1. NbTiMoS6 [P3m1]: GFN1-xTB (tight binding) (remark: doubtful: it relaxed to a cell whose proportions differ from the given one's by over 8%) unit cell volume (9 atoms) 150.1 Å³
2. BaCuBiS₃ [P2₁/m]: DFT-PBEsol volume of the unit cell 292.8 Å³, number of atoms in the cell 12
3. LiO₈ [Cm]: r2SCAN+D3(BJ) unit cell volume 182.1 Å³, number of formula units Z 2
4. tetra-auricupride (AuCu): rev-vdW-DF2 conventional cell volume 29.53 Å³, number of atoms in the cell 2
5. R8 germanium: Tersoff (force field) conventional cell volume (hexagonal axes, 24 atoms) 502.2 Å³
6. Ba₃Pt₂Zn₃ [Cmcm]: DFT-r2SCAN unit cell volume 905.3 Å³, number of formula units Z 4
7. CaFe₃ZnAl [P2/m]: DFT-PBEsol volume of the conventional unit cell (6 atoms) 90.45 Å³, volume per atom 15.08 Å³
8. LiCdIn [Pmma]: DFT-r2SCAN unit cell volume 248.9 Å³, number of atoms in the cell 12
9. LuZr₃Al₈ [P3m1]: DFT-r2SCAN unit cell volume (12 atoms) 215.0 Å³
10. Sc₂WN₄ [R-3]: DFT-r2SCAN conventional cell volume (hexagonal axes, Z = 18) 1843 Å³
11. TiCoPtGa [F-43m]: DFT-r2SCAN unit cell volume (16 atoms) 223.8 Å³, volume per atom 13.99 Å³
12. 2H-copper(I) aluminate: DFT-PBEsol unit cell volume 79.35 Å³, number of formula units Z 2
13. CaNi₂GeSi [P4/nmm]: MACE-MPA-0 (machine-learned potential) conventional cell volume (Z = 2) 159.4 Å³
14. CsIF6 [R-3]: DFT-r2SCAN volume of the unit cell (hexagonal axes, 24 atoms) 454.3 Å³
15. fresnoite (Ba₂TiSi₂O₈): DFT-r2SCAN unit cell volume (26 atoms) 381.4 Å³, volume per atom 14.67 Å³
16. Ta₂CoIr₃ [I4₁md]: DFT-r2SCAN unit cell volume (24 atoms) 351.6 Å³, volume per atom 14.65 Å³
17. Dy2OS2 [P21/c]: DFT-r2SCAN cell volume V (20 atoms) 383.6 Å³
18. SrHgIn₂Ge [I4mm]: DFT-HSE06 unit-cell volume (Z = 2) 268.8 Å³
19. ZnLi [Pm-3m]: DFT-PBEsol cell volume V (Z = 1) 27.84 Å³
20. TlI-type silver(I) chloride: SevenNet-l3i5 (machine-learned potential) conventional cell volume (Z = 4) 175.1 Å³
21. LaOs₂Ge₇ [Cmmm]: DFT-r2SCAN cell volume (80 atoms) 1619 Å³
22. Ta2RhPt [Cmmm]: MACE-MPA-0 (machine-learned potential) conventional cell volume (Z = 2) 129.3 Å³
23. Zn₄GeSi₃N₈ [P-4]: DFT (LDA) unit-cell volume 164.1 Å³, number of formula units Z 1
24. AgZnVO₄ [I-4]: DFT-HSE06 unit-cell volume 219.3 Å³, number of formula units Z 2, volume per atom 15.66 Å³